First-principles data

FeNaP₂Ru in F222 (ordered, space group F222) was studied in PBEsol+DMFT, where its electronic specific heat coefficient equals 8.620 mJ/(mol K²). Within PET-OMAD-S (machine-learned potential), Ir2Ni in Immm is found to have a min. optical phonon freq. at Γ (imag. as negative) of 149.3 cm^-1, an isotropically averaged linear thermal expansion coefficient (TEC) at 300 K of 6.068 ppm/°C, a mode-averaged Grüneisen parameter at T = 300 K of 2.031, a heat capacity at constant pressure (300 K) of 71.49 J/(mol K) and an entropy at 298.15 K of 96.15 J/(mol K). Within DFT-r2SCAN, CaAgAu4In2 in R-3m is found to have a ΔE_hull of 79 meV/atom, a cohesive energy of the solid of 3.30 eV per atom, a Fermi-level density of states of 0.37 per eV per atom, a band-structure Sommerfeld coefficient γ_band of 6.96 mJ/(mol K²), a density of 11.77 g cm⁻³ and a formation energy with SOC of -0.365 eV per atom. Within r2SCAN+rVV10, BaCuSbSn in Cmcm is found to have a ΔE_hull of 31 meV/atom, a cohesive energy of the solid of 3.76 eV per atom, a Fermi-level density of states of 0.37 per eV per atom, a band-structure Sommerfeld coefficient γ_band of 3.48 mJ/(mol K²), a density of 6.79 g cm⁻³ and a formation energy with SOC of -0.606 eV per atom. Sr2CuO2F2 in Fmmm was studied in PBEsol+DMFT (remark: doubtful: the run may have ended in a false, metastable or unconverged electronic or spin state), where its electronic specific heat coefficient equals 3.633 mJ/(mol K²). Within DFT-r2SCAN, CaGa₂Pd₄Zn in R3̄m is found to have a ΔE_hull of 108 meV/atom, a cohesive energy of the solid of 3.86 eV per atom, a Fermi-level density of states of 0.36 per eV per atom, a band-structure Sommerfeld coefficient γ_band of 6.72 mJ/(mol K²) and a density of 8.28 g cm⁻³. BaPd₂Sn₃ in C2/m was studied in DFT-r2SCAN, where its ΔE_hull equals 67 meV/atom, its cohesive energy of the solid equals 3.95 eV per atom, its Fermi-level density of states equals 0.40 per eV per atom, its band-structure Sommerfeld coefficient γ_band equals 5.70 mJ/(mol K²), its density equals 7.97 g cm⁻³ and its formation energy with SOC equals -0.607 eV per atom. AlIr₃V₂ in P4/mmm was studied in DFT-r2SCAN, where its ΔE_hull equals 27 meV/atom, its cohesive energy of the solid equals 6.44 eV per atom, its Fermi-level density of states equals 0.57 per eV per atom, its band-structure Sommerfeld coefficient γ_band equals 8.04 mJ/(mol K²), its density equals 14.28 g cm⁻³ and its formation energy with SOC equals -0.710 eV per atom. CaZnPb in P63/mmc was studied in DFT-r2SCAN, where its ΔE_hull equals 45 meV/atom, its cohesive energy of the solid equals 2.57 eV per atom, its Fermi-level density of states equals 0.08 per eV per atom, its band-structure Sommerfeld coefficient γ_band equals 0.54 mJ/(mol K²), its density equals 6.62 g cm⁻³ and its formation energy with SOC equals -0.460 eV per atom. Within PBEsol+DMFT, PV₂ in Pnma is found to have an electronic specific heat coefficient of 6.342 mJ/(mol K²). Ca₂CrO₆Sb in P2₁/m was studied in r2SCAN+U, where its isochoric heat capacity CV at T = 50 K equals 18 J/(mol K), its isochoric heat capacity CV at T = 100 K equals 71 J/(mol K), its isochoric heat capacity CV at T = 200 K equals 151 J/(mol K), its isochoric heat capacity CV at T = 298 K equals 191 J/(mol K), its isochoric heat capacity CV at T = 600 K equals 232 J/(mol K) and its isochoric heat capacity CV at T = 1000 K equals 243 J/(mol K). glassy germanium-tellurium-sulfur (35 at.% Ge, 15 at.% Te and 50 at.% S) was studied in r2SCAN+rVV10 (remark: a learned potential made the glass), where its lattice vibrational entropy at 300 K equals 4.13 k_B per atom and its E_ZPE equals 36.9 meV/atom.